| crystal | space group | case | method | result |
|---|---|---|---|---|
| ZrxW1−xS2 (x = 0.619) | P-3m1 | randomly mixed alloy | r2SCAN+rVV10 | average nearest-neighbor distance d(Zr–S) 2.56 Å; average nearest-neighbor distance d(W–S) 2.46 Å |
| AgInxRh1−xO2 (x = 0.233) | R-3m | randomly mixed alloy | r2SCAN meta-GGA | average nearest-neighbor distance d(In–O) 2.16 Å; average nearest-neighbor distance d(Rh–O) 2.05 Å |
| Sr(InxY1−x)2O4 (x = 0.125) | Pnma | randomly mixed alloy | r2SCAN meta-GGA | average nearest-neighbor distance d(In–O) 2.24 Å; average nearest-neighbor distance d(Y–O) 2.29 Å |
| NixMn1−xMoO4 (x = 0.25) | P2/c | randomly mixed alloy | r2SCAN+U | average nearest-neighbor distance d(Ni–O) 2.09 Å; average nearest-neighbor distance d(Mn–O) 2.15 Å |